{"compound": "orthorhombic LaNi4Si", "space_group": "Cmmm, #65", "method": "r2SCAN", "CIE L*": 80, "color coordinate a*": 0.00, "b* value": 6, "C* value in CIELAB color space": 6}
{"compound": "orthorhombic ordered Ga0.75Al0.25As", "space_group": "Pmm2, #25", "method": "r2SCAN", "lowest optical-branch frequency at the BZ center (negative for an imaginary mode) [cm⁻¹]": 75.65, "directionally averaged lattice thermal conductivity κL at 300 K [W/m·K]": 34.35, "κl,avg (300 K, no isotope scattering) [W/m·K]": 34.96}
{"compound": "Pb2OF2", "space_group": "P42/nmc", "method": "HSE06", "computed direct gap Eg^dir [eV]": 4.09, "bandgap calculated with spin–orbit coupling (SOC) [eV]": 3.71}
{"compound": "cubic ordered Ga0.75Al0.25P", "space_group": "P-43m, #215", "system": "native phosphorus interstitial (P_i)", "method": "r2SCAN with HSE06 band edges", "(+1/0) defect level above the top of the valence band [eV]": 1.12, "(+1/0) defect level below the bottom of the conduction band [eV]": 1.17, "(0/-1) defect level above the top of the valence band [eV]": 1.28, "(0/-1) defect level below the bottom of the conduction band [eV]": 1.01}
{"compound": "tetragonal ordered Pt3Sn0.5Ge0.5", "space_group": "P4/mmm, #123", "method": "r2SCAN", "g(EF) [per eV per atom]": 0.32}
{"compound": "CaLaIrPd", "space_group": "F-43m", "method": "r2SCAN", "imaginary part of the interband dielectric function at 0.5 eV": 86, "imaginary part of the interband dielectric function at 0.75 eV": 77, "imaginary part of the interband dielectric function at 1 eV": 51, "imaginary part of the interband dielectric function at 1.25 eV": 35, "imaginary part of the interband dielectric function at 1.5 eV": 29, "imaginary part of the interband dielectric function at 2 eV": 17}
{"compound": "tetragonal TlS", "space_group": "I4/mcm", "method": "HSE06", "computed E_gap [eV]": 1.07, "expt.": "band gap 0.9 eV"}
{"compound": "hexagonal AlSe", "space_group": "P63/mmc, #194", "method": "HSE06", "electronic part of the relative permittivity (εel)": 5.85, "optical index n": 2.42, "optical anisotropy Δn": 0.319, "sub-bandgap reflectance": 0.172, "αe [Å³ per formula unit]": 7.39}
{"compound": "monoclinic Ti2Mo2C3", "space_group": "C2/m, #12", "method": "MACE-MPA-0 (machine-learned potential)", "bulk modulus B [GPa]": 214}
{"compound": "Sr2NiRuIn4", "space_group": "Amm2", "method": "r2SCAN", "remark": "metallic, and in good metals electrons carry most of the heat", "K/μ": 1.87, "speed of sound (longitudinal) [km s⁻¹]": 3.60, "transverse sound velocity [km s⁻¹]": 2.01, "vm [km s⁻¹]": 2.24, "Debye temp. [K]": 231, "κ_min [W/m·K]": 0.51}
{"compound": "tetragonal La4Cu3Bi8", "space_group": "P-4m2, #115", "method": "r2SCAN+rVV10", "mean Bader basin volume V_Bader of La [Å³]": 23.6, "mean Bader basin volume V_Bader of Cu [Å³]": 16.2, "mean Bader basin volume V_Bader of Bi [Å³]": 34.4}
{"compound": "MoNbPd4", "space_group": "Pmmm", "method": "r2SCAN", "calculated density [g/cm^3]": 11.21, "average nearest-neighbor distance [Å]": 2.744, "a-axis length [Å]": 2.780, "lattice constant b [Å]": 3.940, "unit-cell parameter c [Å]": 8.313, "⟨d⟩ from the Mo site to its 12 NNs [Å]": 2.766}
{"compound": "triclinic C15H10Cl2O", "space_group": "P-1, #2", "method": "r2SCAN+rVV10 shifted to the HSE06 gap", "photon energy at which the direct absorption coefficient reaches 10 μm⁻¹ [eV]": 3.15, "α at 589 nm (direct transitions only) [per μm]": 0.00, "ideal solar conversion efficiency of a 0.5 micron thick PV cell without phonon-assisted absorption [%]": 4.3}
{"compound": "monoclinic V2O5", "space_group": "C2/m, #12", "method": "r2SCAN+rVV10", "shortest V–O distance [Å]": 1.58}
{"compound": "amorphous bismuth niobium tellurium oxide (Bi/(Bi+Nb+Te) = 0.4, Nb/(Bi+Nb+Te) = 0.19)", "method": "r2SCAN with HSE06's shift", "remark": "a learned potential made the glass", "computed Tauc gap [eV]": 3.378, "n at 633 nm": 2.245}
{"compound": "Li3SbS3", "space_group": "Pna21", "method": "HSE06", "electronic part of the relative permittivity (εel)": 4.94, "optical index n": 2.22, "optical anisotropy Δn": 0.194, "sub-bandgap reflectance": 0.144, "αe [Å³ per formula unit]": 18.7}
{"compound": "FePdF6", "space_group": "R-3", "method": "r2SCAN+U", "net spin moment [Bohr magnetons per atom]": 0.50}
{"compound": "monoclinic C12H12N2O2", "space_group": "P21/c, #14", "method": "HSE06", "computed E_gap [eV]": 4.72}
{"compound": "Zr5Bi3N", "space_group": "P63/mcm", "method": "r2SCAN", "plasma energy ħω_p [eV]": 2.48, "RMS Fermi velocity [×10⁵ m/s]": 2.61, "ρλ [×10⁻¹⁶ Ω m²]": 23.1, "minimum plasma energy ħω_p [eV]": 1.77, "maximum Drude plasma frequency [eV]": 3.49, "best-axis ρλ [×10⁻¹⁶ Ω m²]": 12.9}
{"compound": "LaAu2O4", "space_group": "C2/c", "method": "r2SCAN", "La RMS displacement per axis at 0 K [Å]": 0.034, "Au RMS displacement per axis at 0 K [Å]": 0.030, "O RMS displacement per axis at 0 K [Å]": 0.057}
{"compound": "trigonal Cs2PdIrO6", "space_group": "P-3m1, #164", "method": "HSE06", "computed E_gap [eV]": 2.10}
{"compound": "monoclinic Ca2Mg(BO3)2", "space_group": "C2/m, #12", "method": "HSE06", "computed E_gap [eV]": 6.26}
{"compound": "tetragonal Sr2Au3ZnIn4", "space_group": "P-4m2, #115", "method": "r2SCAN", "shortest Au–In distance [Å]": 2.71, "shortest Zn–In distance [Å]": 2.74, "shortest Sr–In distance [Å]": 3.54}
{"compound": "trigonal InB2P3", "space_group": "P3m1, #156", "method": "WC", "density of states within about 0.2 eV of the Fermi energy [states/eV per atom]": 0.213}
{"compound": "NbRu4Mo", "space_group": "P-6m2", "method": "rMS-RPBEl", "mean atomic volume [A^3/atom]": 14.6}
{"compound": "tetragonal Y5Rh4Cu", "space_group": "P4/mmm, #123", "method": "r2SCAN", "plasma energy ħω_p [eV]": 4.22, "RMS Fermi velocity [×10⁵ m/s]": 5.28, "ρλ [×10⁻¹⁶ Ω m²]": 15.7, "minimum plasma energy ħω_p [eV]": 3.98, "maximum Drude plasma frequency [eV]": 4.34, "best-axis ρλ [×10⁻¹⁶ Ω m²]": 13.7}
{"compound": "Sc4IrGa12", "space_group": "Im-3m", "method": "r2SCAN", "bulk modulus B [GPa]": 99}
{"compound": "Cu2C4N2H3SCl", "space_group": "P-1", "method": "r2SCAN+rVV10", "hole mass mh at 12° off the b-axis [m₀]": 3.3, "effective hole mass along a direction tilted 16° from the normal to the b–c plane [m₀]": 5.8, "effective mass of holes at 7° to the ab-plane normal [m₀]": 22}
{"compound": "Bi2Mg4O9", "space_group": "P-3c1", "system": "neutral Mg vacancy, site 4d at 1/3 2/3 0.31, Mg-rich", "method": "r2SCAN", "change in total magnetization [μ_B]": 0.0}
{"compound": "hexagonal K3LuIr2O9", "space_group": "P63/mmc, #194", "method": "r2SCAN", "number of electrons in occupied 5d states per Ir atom": 6.1, "barycentre of the filled part of the Ir 5d band referenced to the valence band edge Ev [eV]": -5.00, "number of electrons in occupied 2p states per O atom": 4.9, "barycentre of the filled part of the O 2p band referenced to the valence band edge Ev [eV]": -3.06}
{"compound": "LiSrTeI", "space_group": "R-3m", "method": "r2SCAN+rVV10", "number of electrons in occupied 5s states per Te atom": 1.8, "barycentre of the filled part of the Te 5s band referenced to the valence band edge Ev [eV]": -9.55, "number of electrons in occupied 5p states per Te atom": 5.4, "barycentre of the filled part of the Te 5p band referenced to the valence band edge Ev [eV]": -1.10, "number of electrons in occupied 5p states per I atom": 5.7, "barycentre of the filled part of the I 5p band referenced to the valence band edge Ev [eV]": -1.72}
{"compound": "tetragonal Sr2IrIn8", "space_group": "P4/mmm, #123", "method": "r2SCAN", "N(EF) including spin-orbit coupling [per eV per atom]": 0.40}